When Ru2NbSn (space group I4/mmm) is calculated with r²SCAN, the intraband plasma frequency is 4.01 eV, the square root of the mean-square Fermi velocity is 4.87 ×10⁵ m/s, the λ × ρ_0 is 15.1 ×10⁻¹⁶ Ω m², the lowest Drude plasma frequency is 2.08 eV, the plasma frequency along the direction where it is highest is 6.28 eV and the ρλ product along the best axis is 6.14 ×10⁻¹⁶ Ω m².
When VRh₆Pt (space group P4/mmm) is calculated with r²SCAN, the intraband plasma frequency is 5.94 eV, the square root of the mean-square Fermi velocity is 4.20 ×10⁵ m/s, the λ × ρ_0 is 6.48 ×10⁻¹⁶ Ω m², the lowest Drude plasma frequency is 5.78 eV, the plasma frequency along the direction where it is highest is 6.02 eV and the ρλ product along the best axis is 6.32 ×10⁻¹⁶ Ω m².
We ran r²SCAN on LaFe₄B₄ (space group P4₂/n) and found that its intraband plasma frequency is 1.08 eV, its square root of the mean-square Fermi velocity is 1.07 ×10⁵ m/s, its λ × ρ_0 is 48.9 ×10⁻¹⁶ Ω m², its lowest Drude plasma frequency is 1.03 eV, its plasma frequency along the direction where it is highest is 1.17 eV and its ρλ product along the best axis is 45.1 ×10⁻¹⁶ Ω m².
When Zr₂Pt₉In (space group P4/mmm) is calculated with r²SCAN, the intraband plasma frequency is 2.78 eV, the square root of the mean-square Fermi velocity is 3.75 ×10⁵ m/s, the λ × ρ_0 is 26.6 ×10⁻¹⁶ Ω m², the lowest Drude plasma frequency is 2.48 eV, the plasma frequency along the direction where it is highest is 2.92 eV and the ρλ product along the best axis is 24.6 ×10⁻¹⁶ Ω m².
We ran r²SCAN+rVV10 on MnCr₂Te₆ (space group C2/m) and found that its intraband plasma frequency is 3.53 eV, its square root of the mean-square Fermi velocity is 6.13 ×10⁵ m/s, its λ × ρ_0 is 25.2 ×10⁻¹⁶ Ω m², its lowest Drude plasma frequency is 2.78 eV, its plasma frequency along the direction where it is highest is 4.17 eV and its ρλ product along the best axis is 18.0 ×10⁻¹⁶ Ω m².
When Sc₃MgO (space group Cmcm) is calculated with r²SCAN, the intraband plasma frequency is 2.49 eV, the square root of the mean-square Fermi velocity is 2.61 ×10⁵ m/s, the λ × ρ_0 is 22.5 ×10⁻¹⁶ Ω m², the lowest Drude plasma frequency is 1.37 eV, the plasma frequency along the direction where it is highest is 3.55 eV and the ρλ product along the best axis is 12.0 ×10⁻¹⁶ Ω m².
We ran r²SCAN on ScPd5B (space group P4/mmm) and found that its intraband plasma frequency is 3.97 eV, its square root of the mean-square Fermi velocity is 4.81 ×10⁵ m/s, its λ × ρ_0 is 16.4 ×10⁻¹⁶ Ω m², its lowest Drude plasma frequency is 3.67 eV, its plasma frequency along the direction where it is highest is 4.12 eV and its ρλ product along the best axis is 15.4 ×10⁻¹⁶ Ω m².
When LaNiC (space group P4₂/mmc) is calculated with r²SCAN, the intraband plasma frequency is 3.43 eV, the square root of the mean-square Fermi velocity is 4.54 ×10⁵ m/s, the λ × ρ_0 is 19.7 ×10⁻¹⁶ Ω m², the lowest Drude plasma frequency is 1.56 eV, the plasma frequency along the direction where it is highest is 4.05 eV and the ρλ product along the best axis is 14.1 ×10⁻¹⁶ Ω m².
We ran r²SCAN on Pt5Bi2 (space group C2/c) and found that its intraband plasma frequency is 3.44 eV, its square root of the mean-square Fermi velocity is 3.99 ×10⁵ m/s, its λ × ρ_0 is 18.4 ×10⁻¹⁶ Ω m², its lowest Drude plasma frequency is 2.99 eV, its plasma frequency along the direction where it is highest is 3.89 eV and its ρλ product along the best axis is 15.4 ×10⁻¹⁶ Ω m².
We ran r²SCAN on CaZnGa₄ (space group Cmcm) and found that its intraband plasma frequency is 5.29 eV, its square root of the mean-square Fermi velocity is 8.30 ×10⁵ m/s, its λ × ρ_0 is 15.7 ×10⁻¹⁶ Ω m², its lowest Drude plasma frequency is 4.73 eV, its plasma frequency along the direction where it is highest is 5.96 eV and its ρλ product along the best axis is 13.2 ×10⁻¹⁶ Ω m².
We ran r²SCAN on CrMnAl₂ (space group P4mm) and found that its intraband plasma frequency is 3.23 eV, its square root of the mean-square Fermi velocity is 3.17 ×10⁵ m/s, its λ × ρ_0 is 16.3 ×10⁻¹⁶ Ω m², its lowest Drude plasma frequency is 1.80 eV, its plasma frequency along the direction where it is highest is 3.75 eV and its ρλ product along the best axis is 12.1 ×10⁻¹⁶ Ω m².
We ran r²SCAN on Pd4Ga3Si (space group R3) and found that its intraband plasma frequency is 4.65 eV, its square root of the mean-square Fermi velocity is 8.00 ×10⁵ m/s, its λ × ρ_0 is 18.9 ×10⁻¹⁶ Ω m², its lowest Drude plasma frequency is 4.62 eV, its plasma frequency along the direction where it is highest is 4.71 eV and its ρλ product along the best axis is 18.8 ×10⁻¹⁶ Ω m².
We ran r²SCAN on Zr4Fe4Si7 (space group I4/mmm) and found that its intraband plasma frequency is 1.58 eV, its square root of the mean-square Fermi velocity is 1.88 ×10⁵ m/s, its λ × ρ_0 is 40.3 ×10⁻¹⁶ Ω m², its lowest Drude plasma frequency is 1.32 eV, its plasma frequency along the direction where it is highest is 2.01 eV and its ρλ product along the best axis is 26.3 ×10⁻¹⁶ Ω m².
When NaCu₄S₄ (space group P3̄m1) is calculated with r²SCAN, the intraband plasma frequency is 2.87 eV, the square root of the mean-square Fermi velocity is 4.60 ×10⁵ m/s, the λ × ρ_0 is 27.9 ×10⁻¹⁶ Ω m², the lowest Drude plasma frequency is 0.25 eV, the plasma frequency along the direction where it is highest is 3.51 eV and the ρλ product along the best axis is 18.7 ×10⁻¹⁶ Ω m².
We ran r²SCAN on Ni2Pt6Ga (space group C2/m) and found that its intraband plasma frequency is 3.76 eV, its square root of the mean-square Fermi velocity is 3.56 ×10⁵ m/s, its λ × ρ_0 is 14.4 ×10⁻¹⁶ Ω m², its lowest Drude plasma frequency is 3.50 eV, its plasma frequency along the direction where it is highest is 4.01 eV and its ρλ product along the best axis is 13.2 ×10⁻¹⁶ Ω m².
We ran r²SCAN on SrPtP (space group P213) and found that its intraband plasma frequency is 1.38 eV, its square root of the mean-square Fermi velocity is 2.67 ×10⁵ m/s and its λ × ρ_0 is 77.6 ×10⁻¹⁶ Ω m².